First-principles data

Within r²SCAN, Mg2ZnF6 [Pnnm] is found to have a volume of the conventional unit cell (Z = 2) of 199.4 Å³.
Co₃OF₅ [P1̄] was studied in r2SCAN+U, where its unit cell volume equals 203.0 Å³ and its number of formula units Z equals 2.
Sn₃HgS₄ [Cmmm] was studied in LDA, where its unit-cell volume equals 355.6 Å³ and its number of formula units Z equals 2.
CeMnAsO [P4/nmm] was studied in r²SCAN, where its volume of the unit cell (Z = 2) equals 148.3 Å³.
Within r2SCAN+rVV10, In₂TeSe [P6̄m2] is found to have a volume of the conventional unit cell of 259.7 Å³ and a number of formula units Z of 2.
KBaHg4 [Imm2] was studied in r²SCAN, where its unit cell volume equals 374.5 Å³, its number of atoms in the cell equals 12 and its volume per atom equals 31.21 Å³.
β-Tl was studied in revPBE, where its conventional cell volume (2 atoms) equals 67.06 Å³ and its volume per atom equals 33.53 Å³.
Lu2NiSn2 [C2/m] was studied in r2SCAN+rVV10, where its conventional cell volume equals 432.4 Å³ and its number of atoms in the cell equals 20.
rutile TiO₂ [P4₂/mnm] was studied in vdW-DF3-opt2, where its cell volume V (Z = 2) equals 62.70 Å³.
Within r²SCAN, Ag4CuPd3O8 [C2/m] is found to have a volume of the unit cell of 417.6 Å³, a number of atoms in the cell of 32 and a volume per atom of 13.05 Å³.
Within HSE12, Ir₈Cu [I4/mmm] is found to have a unit cell volume of 248.5 Å³ and a number of formula units Z of 2.
Within PET-OMat-S (machine-learned potential), Cu₂CdSnSe₄ [Pmm2] is found to have a conventional cell volume (8 atoms) of 203.8 Å³.
CaPbCdO₂Br₂ [Cm] was studied in vdW-DF-C09, where its volume of the conventional unit cell (Z = 2) equals 297.6 Å³.
Sn3O4 [P42/mbc] was studied in r²SCAN, where its conventional cell volume equals 469.6 Å³ and its number of atoms in the cell equals 28.
Within r2SCAN+rVV10, In3Al2P4Bi [R3m] is found to have a volume of the unit cell (hexagonal axes, 30 atoms) of 766.2 Å³.
TmScO₂Se [P2₁/m] was studied in r²SCAN, where its conventional cell volume (Z = 2) equals 166.0 Å³.
Within r2SCAN+U, Pb2FeOsO6 [P-1] is found to have a unit cell volume (10 atoms) of 124.5 Å³.
Within PBE, CdZn3Se2Te2 [P-4m2] is found to have a volume of the conventional unit cell of 224.0 Å³ and a number of atoms in the cell of 8.
Within PBE, Pb₃Si₃N₈ [R3̄m] is found to have a volume of the unit cell (hexagonal axes, Z = 3) of 499.9 Å³.
Within HSE06, monoclinic Ga2S3 [Cc] is found to have a unit cell volume of 446.4 Å³, a number of formula units Z of 4 and a volume per atom of 22.32 Å³.
Within PBE, K₂Pb₂CS [P3m1] is found to have a unit-cell volume (Z = 1) of 175.5 Å³ and a volume per atom of 29.25 Å³.
ordered Mg₀.₂₅Cd₀.₇₅S [Amm2] was studied in PET-OMat-S (machine-learned potential), where its unit cell volume equals 405.8 Å³ and its number of atoms in the cell equals 16.
Within r²SCAN, ZnAu₂Sn [Pm] is found to have a unit cell volume of 78.35 Å³ and a number of atoms in the cell of 4.
La2ScSn [P4/mmm] was studied in r²SCAN, where its unit cell volume (Z = 1) equals 116.8 Å³ and its volume per atom equals 29.20 Å³.
Within SevenNet-l3i5 (machine-learned potential), RbOsF₆ [R3̄m] is found to have a unit cell volume (hexagonal axes) of 420.2 Å³ and a number of atoms in the cell of 24.
Within r²SCAN, Li₃O [P3̄1m] is found to have a unit cell volume of 117.9 Å³ and a number of formula units Z of 2.
Ba₃RuN₃ [P6₃/m] was studied in r²SCAN, where its cell volume V (Z = 2) equals 325.8 Å³ and its volume per atom equals 23.27 Å³.
Within LDA, WSSe [P6̄m2] is found to have a cell volume of 109.7 Å³, a number of atoms in the cell of 6 and a volume per atom of 18.29 Å³.
Tl3SbS3 [R3m] was studied in r2SCAN+rVV10, where its cell volume V (hexagonal axes) equals 580.6 Å³ and its number of formula units Z equals 3.
B1 PbSe was studied in PBE, where its unit-cell volume (8 atoms) equals 240.3 Å³.
Within r²SCAN, BaSr [P63/mmc] is found to have a cell volume of 248.2 Å³ and a number of atoms in the cell of 4.
Within r2SCAN+rVV10, Bi2SiO5 [Cmc21] is found to have a unit-cell volume (Z = 4) of 438.4 Å³.